compound	space group	functional	remark	result	experiment
LiO5PbPu	C2/c, No. 15	r2SCAN	-	formation energy relative to the convex hull 48 meV/atom; crystal binding energy relative to isolated atoms 4.83 eV/atom; calculated density 7.35 g/cm³; formation energy per atom including spin-orbit coupling -2.130 eV/atom	-
AsCaIrO6	P-31c, No. 163	r2SCAN	-	formation energy relative to the convex hull 50 meV/atom; crystal binding energy relative to isolated atoms 4.90 eV/atom; calculated density 6.08 g/cm³; formation energy per atom including spin-orbit coupling -1.667 eV/atom	-
Ag2F6MgPd	C2/m, No. 12	r2SCAN	-	formation energy relative to the convex hull 29 meV/atom; crystal binding energy relative to isolated atoms 3.71 eV/atom; calculated density 5.80 g/cm³	-
BiLi4MnO6	C2, No. 5	r²SCAN+U	-	formation energy relative to the convex hull 88 meV/atom; calculated density 5.47 g/cm³; formation energy per atom including spin-orbit coupling -1.836 eV/atom	-
GeI8Mn3	R-3m, No. 166	r²SCAN+U+rVV10	-	formation energy relative to the convex hull 2 meV/atom; calculated density 5.03 g/cm³; formation energy per atom including spin-orbit coupling -0.694 eV/atom	-
BrLu3O4	Cmcm, No. 63	r2SCAN	-	formation energy relative to the convex hull 10 meV/atom; crystal binding energy relative to isolated atoms 6.80 eV/atom; calculated density 8.57 g/cm³	-
K2Fe(TeO4)2·2H2O	P-1, No. 2	r²SCAN+U	-	formation energy relative to the convex hull 98 meV/atom; calculated density 3.54 g/cm³; formation energy per atom including spin-orbit coupling -1.319 eV/atom	-
AuCaF6	P-1, No. 2	r2SCAN	-	formation energy relative to the convex hull 67 meV/atom; crystal binding energy relative to isolated atoms 3.58 eV/atom; calculated density 5.18 g/cm³; formation energy per atom including spin-orbit coupling -2.255 eV/atom	-
Al4Gd4O11	Pm, No. 6	r2SCAN	-	formation energy relative to the convex hull 75 meV/atom; crystal binding energy relative to isolated atoms 6.65 eV/atom; calculated density 7.36 g/cm³	-
monoclinic NbO4Pr	-	r2SCAN	4f levels left out	formation energy relative to the convex hull 0.0 meV/atom; calculated density 6.01 g/cm³	-
Br4I2TeTl2	I4/m, No. 87	r²SCAN+rVV10	-	formation energy relative to the convex hull 5 meV/atom; crystal binding energy relative to isolated atoms 2.38 eV/atom; calculated density 5.92 g/cm³; formation energy per atom including spin-orbit coupling -0.548 eV/atom	-
S2Sr	C2/c, No. 15	r²SCAN+rVV10	-	formation energy relative to the convex hull 18 meV/atom; crystal binding energy relative to isolated atoms 4.34 eV/atom; calculated density 3.33 g/cm³	-
BiCaF6Li	P-31c, No. 163	r2SCAN	-	formation energy relative to the convex hull 79 meV/atom; crystal binding energy relative to isolated atoms 4.45 eV/atom; calculated density 4.77 g/cm³; formation energy per atom including spin-orbit coupling -3.134 eV/atom	-
S3TaTl	Pnma, No. 62	r2SCAN	-	formation energy relative to the convex hull 0.0 meV/atom; crystal binding energy relative to isolated atoms 4.74 eV/atom; calculated density 6.73 g/cm³; formation energy per atom including spin-orbit coupling -0.925 eV/atom	-
Co2NiO6	C2/m, No. 12	r²SCAN+U+rVV10	-	formation energy relative to the convex hull 185 meV/atom; calculated density 5.11 g/cm³	-
F4O2PuTl2	C2/m, No. 12	r²SCAN+U	-	formation energy relative to the convex hull 88 meV/atom; calculated density 7.89 g/cm³	-
H2LiO2P	C2/m, No. 12	r²SCAN+rVV10	-	formation energy relative to the convex hull 55 meV/atom; crystal binding energy relative to isolated atoms 4.08 eV/atom; calculated density 1.64 g/cm³	-
GaTa4Te6Se2	Imm2	r²SCAN+rVV10	-	formation energy relative to the convex hull 0.0 meV/atom; crystal binding energy relative to isolated atoms 4.94 eV/atom; calculated density 8.53 g/cm³; formation energy per atom including spin-orbit coupling -0.559 eV/atom	-
Na4PbSe6Si2	C2, No. 5	r²SCAN+rVV10	-	formation energy relative to the convex hull 0.0 meV/atom; crystal binding energy relative to isolated atoms 3.58 eV/atom; calculated density 4.29 g/cm³; formation energy per atom including spin-orbit coupling -0.989 eV/atom	Na4PbSe6Si2 (monoclinic): density 4.19 g/cm³ (single crystal, calculated from X-ray cell)
C17H10FN3O2	P-1, No. 2	r²SCAN+rVV10	-	formation energy relative to the convex hull 315 meV/atom; crystal binding energy relative to isolated atoms 5.42 eV/atom; calculated density 1.62 g/cm³	-
C18H6S3	P21, No. 4	r²SCAN+rVV10	-	formation energy relative to the convex hull 205 meV/atom; crystal binding energy relative to isolated atoms 5.87 eV/atom; calculated density 1.78 g/cm³	-
KO4PuRb	Cmcm, No. 63	r²SCAN+U	-	formation energy relative to the convex hull 0.0 meV/atom; calculated density 5.68 g/cm³	-
K2VCl6	Immm	r²SCAN+U+rVV10	-	formation energy relative to the convex hull 0.0 meV/atom; calculated density 2.55 g/cm³	-
Cu4Se4Ti	I-42m, No. 121	r2SCAN	-	formation energy relative to the convex hull 0.0 meV/atom; crystal binding energy relative to isolated atoms 3.96 eV/atom; calculated density 5.78 g/cm³	-